Computed values

Formula & Space group & System & Functional & Depth of the impurity acceptor level above the top of the valence band [eV] & Deepest defect level measured from the nearest band edge [eV] \\
\hline
Br3 Cd2 Li3 Mg1 Te3 & Pmn21, No. 31 & Se-on-Br substitution (Se_Br) & r2SCAN, against HSE06's band edges & 0.53 & 0.53 \\